First-principles data

GdCuW2O8 (No. 2) was studied in DFT (r2SCAN), where its average Bader volume per Gd atom equals 14.2 Å3, its average Bader volume per Cu atom equals 12.9 Å3, its average Bader volume per W atom equals 9.1 Å3 and its average Bader volume per O atom equals 13.2 Å3. Am2SiO4(CO3) (No. 2) was studied in DFT (r2SCAN), where its ΔH_f equals -2.80 eV atom⁻¹. A dilute In solute in Sc5Si3 (P63/mcm) was studied in DFT (r2SCAN) (remark: it replaces Si), where its solution energy E_sol at solute saturation equals 0.42 eV and its volume change ΔV equals 10.7 Å³ per solute atom. Ag2BeSiSe4 (No. 82) was studied in hybrid DFT (HSE06), where its ΔH_f equals -0.51 eV atom⁻¹. Within DFT (PBEsol), CaCdHf2O6 (Imm2) is found to have a lowest Γ-point phonon frequency excluding acoustic modes (imaginary reported as negative) of 66.14 cm^-1, a mean electronic dielectric constant ε_∞ of 4.848 and a static refractive index n(0) averaged over directions of 2.202. Within DFT (r2SCAN), Mg4Cu2In5 (No. 10) is found to have a product of resistivity and electron mean free path along the least favourable axis of 15.2 ×10⁻¹⁶ Ω m². P-6m2 MoC(10-10) on Fm-3m MgO(100) was studied in r²SCAN+rVV10 with HSE06 band edges (remark: this method failed a lab check: a barrier's change between two metals on one substrate), where its n-type Schottky barrier height equals 4.17 eV and its p-type Schottky barrier height equals 2.53 eV. Y6AlSb2 (No. 189) was studied in r²SCAN+rVV10, where its Drude plasma energy ħΩ_p equals 1.63 eV, its RMS Fermi velocity equals 1.96 ×10⁵ m/s, its ρλ equals 43.8 ×10⁻¹⁶ Ω m², its minimum plasma frequency equals 1.29 eV, its largest intraband plasma frequency equals 2.15 eV and its ρ_0λ along the best axis equals 29.2 ×10⁻¹⁶ Ω m². B and Ni on each other's sites in PrNi4B (P6/mmm) (charge: 0) was studied in DFT (r2SCAN), where its energy required to interchange two atoms on nearby lattice sites equals 1.51 eV. PtCu5Au2 (I4/mmm) was studied in DFT (r2SCAN), where its real part of the dielectric function at 633 nm equals -11 and its ε″(633 nm) equals 14. Within r²SCAN+rVV10 with HSE06 band edges, a substitutional N impurity at the O site in divanadium pentoxide (V2O5) (No. 12) (Wyckoff 4i, x = 0.32, y = 0, z = 1.0, at equilibrium with the decomposition phases) is found to have a ΔE_f(q = +2) with the Fermi energy at the VBM of 0.35 eV. Within DFT (r2SCAN), HfTa5Mo6 (No. 71) is found to have an imaginary part of the dielectric constant due to interband transitions at 0.5 eV of 56, an imaginary part of the dielectric constant due to interband transitions at 0.75 eV of 35, an imaginary part of the dielectric constant due to interband transitions at 1 eV of 30, an imaginary part of the dielectric constant due to interband transitions at 1.25 eV of 30, an imaginary part of the dielectric constant due to interband transitions at 1.5 eV of 14 and an imaginary part of the dielectric constant due to interband transitions at 2 eV of 14. Within r²SCAN+U+rVV10, Tl2Mn2Cl7 (No. 12) is found to have an E_hull of 66 meV per atom, a density of 4.60 g/cc and a heat of formation with spin-orbit effects included of -1.287 eV atom⁻¹. Within DFT (r2SCAN), Sc2RhCuAl4 (No. 38) is found to have an imaginary part of the dielectric constant due to interband transitions at 0.5 eV of 46, an imaginary part of the dielectric constant due to interband transitions at 0.75 eV of 33, an imaginary part of the dielectric constant due to interband transitions at 1 eV of 33, an imaginary part of the dielectric constant due to interband transitions at 1.25 eV of 30, an imaginary part of the dielectric constant due to interband transitions at 1.5 eV of 30 and an imaginary part of the dielectric constant due to interband transitions at 2 eV of 18. Within r²SCAN with spin–orbit coupling, conduction electrons in silver aluminum ditelluride (AgAlTe2) (No. 122) is found to have a Seebeck coefficient at 900 K and a carrier concentration of 1e+18 cm⁻³ of -414 uV/K, a Seebeck coefficient at 900 K and a carrier concentration of 1e+19 cm⁻³ of -231 uV/K and a Seebeck coefficient at 900 K and a carrier concentration of 1e+20 cm⁻³ of -139 uV/K. Within MACE-MPA-0 (machine-learned potential), a substitutional Nb impurity at the Ti site in Heusler TiCo2Ga (sublattice concentration 1/8) is found to have a substitution energy of 0.88 eV. Within MACE-MPA-0 (machine-learned potential), Be2CdZn2S5 (No. 160) ((11-20) plane strained biaxially by +3%) is found to have a lowest Γ-point phonon frequency excluding acoustic modes (imaginary reported as negative) of 42.89 cm^-1. Within DFT (r2SCAN), Ba2AcZr3AsO8 (No. 129) is found to have a density of 6.51 g/cc, a formation energy with respect to competing phases of 68 meV per atom and a cohesive energy E_c of 6.65 eV atom⁻¹. Within DFT (PBEsol), the (100) surface of TlHBr2 (I4/mcm) (11.0 Å film) is found to have a VBM depth below vacuum of 6.04 eV. TaNbSi2As2 (P4mm) was studied in DFT (r2SCAN), where its bare intraband plasma frequency ħω_p equals 2.47 eV, its ħω of the lowest plasmon equals 20.50 eV, its opaque-surface solar absorptance α_sol equals 51 %, its visible light transmittance of a 10 nm film equals 21 %, its hyperbolic bandwidth equals 0.00 eV and its average interband ε₂ between 800 and 2500 nm equals 19. Within DFT (r2SCAN), Cu3SeS2 (No. 63) is found to have a Drude plasma energy ħΩ_p of 3.40 eV, an RMS Fermi velocity of 5.34 ×10⁵ m/s, a ρλ of 23.0 ×10⁻¹⁶ Ω m², a minimum plasma frequency of 1.25 eV, a largest intraband plasma frequency of 4.08 eV and a ρ_0λ along the best axis of 15.9 ×10⁻¹⁶ Ω m². Holes in LaCuS2 (P21/c) was studied in HSE06 with spin–orbit coupling, where its largest ratio of power factor to scattering time at room temperature with a thermopower of at least 100 μV/K in magnitude equals 4.2 ×10¹⁰ W/(m K² s) and its largest ratio of power factor to scattering time at 600 K with a thermopower of at least 100 μV/K in magnitude equals 15 ×10¹⁰ W/(m K² s). Within HSE06 with spin–orbit coupling, holes in Pb2ZrTiO6 (R3m) is found to have a Seebeck coefficient at 900 K and a carrier concentration of 1e+18 cm⁻³ of 695 uV/K, a Seebeck coefficient at 900 K and a carrier concentration of 1e+19 cm⁻³ of 497 uV/K, a Seebeck coefficient at 900 K and a carrier concentration of 1e+20 cm⁻³ of 301 uV/K and a Seebeck coefficient at 900 K and a carrier concentration of 1e+21 cm⁻³ of 122 uV/K. Within DFT (r2SCAN), La2Ni4InGe3 (P-4m2) is found to have an In quadrupolar coupling constant C_Q (absolute value) of 193 MHz and a frequency of the uppermost In NQR line of 32.1 MHz. TiFeCoNi (No. 47) was studied in DFT (r2SCAN), where its local magnetic moment on Ti equals -0.65 μB, its local magnetic moment on Fe equals 2.50 μB, its local magnetic moment on Co equals 1.32 μB and its local magnetic moment on Ni equals 0.12 μB. PaPu2F12 (No. 12) was studied in r²SCAN+U, where its magnetic polarization J equals 0.45 T and its spin polarization at the Fermi level equals 100 %. Within r²SCAN+rVV10, CsRb2GaAs2 (No. 72) is found to have a V_zz at the Cs nucleus of -17.7 ×10²¹ V/m², an EFG asymmetry parameter η at the Cs site of 0.32, a Cs quadrupolar coupling constant C_Q (absolute value) of 1.47 MHz, a frequency of the uppermost Cs NQR line of 0.311 MHz, a V_zz at the Rb nucleus of -7.44 ×10²¹ V/m² and an EFG asymmetry parameter η at the Rb site of 0.54. ScMgInGa (No. 47) was studied in DFT (r2SCAN), where its 3d-projected local density of states at the Fermi level per eV per scandium atom equals 0.62, its 5s-projected local density of states at the Fermi level per eV per indium atom equals 0.030, its 5p-projected local density of states at the Fermi level per eV per indium atom equals 0.21, its 4s-projected local density of states at the Fermi level per eV per gallium atom equals 0.029 and its 4p-projected local density of states at the Fermi level per eV per gallium atom equals 0.19. Within hybrid DFT (HSE06), Ag2OsCl4F2 (No. 12) is found to have a theoretical bandgap energy of 2.48 eV. Within r²SCAN+rVV10 with HSE06 band edges, cubic AlP(110) on tetragonal CuGaS2(110) is found to have a valence band lineup (AlP measured from CuGaS2) of -0.112 eV and a conduction band lineup (AlP measured from CuGaS2) of -0.0306 eV. Within DFT (r2SCAN), Ru5AlSi4 (P4/mmm) is found to have a V_zz at the Al nucleus of 0.56 ×10²¹ V/m², an EFG asymmetry parameter η at the Al site of 0.00, an Al quadrupolar coupling constant C_Q (absolute value) of 2.00 MHz and a frequency of the uppermost Al NQR line of 0.600 MHz. Mg7NiSi4O16 (No. 2) was studied in r²SCAN+U, where its onset of opposite-spin states below the top of the valence band equals 0.50 eV and its onset of opposite-spin states above the bottom of the conduction band equals 0.70 eV.